First-principles data

Compound & Symmetry & System & Theory & Calculated band gap [eV] \\
\hline
CaRu$_2$O$_6$ & Pnma, #62 & - & r²SCAN & 0.41 \\
TcSn$_{15}$Ge$_{31}$Si$_{16}$O & P1, #1 & - & HSEsol & 0.54 \\
Cs$_2$Cu$_2$TiSe$_4$ & P4$_2$/mcm, #132 & - & HSE & 2.23 \\
Sn$_5$SSe$_3$Te & R3m, #160 & - & HISS & 0.38 \\
CuGa$_3$As$_2$Te$_2$ & P$\bar{4}$m2, #115 & ε$_{biax}$ = +1% in the (110) plane, all other strains zero & HSE & 0.82 \\
Rb$_2$KAcF$_8$ & I$\bar{4}$m2, #119 & - & HSE & 0.00 \\
Zr6Al2GaC3 & C2/m & -3% biaxial strain in the (001) plane & GGA-PBEsol & 0.00 \\
Pd$_2$AlSn & P2$_1$/c, #14 & -2.4% [001] uniaxial strain, lateral dimensions fixed & r²SCAN & 0.00 \\
Al5P2As2Sb & Cm & (010) surface, 8.0 Å film & HSE12s & 1.70 \\
Ca$_4$TaNbO$_9$ & P3c1, #158 & - & TPSS & 4.18 \\
Rb2FeO4 & Cmcm & - & PBE0 & 3.99 \\
YSbO$_3$ & R3m, #160 & - & PBE0 & 5.47 \\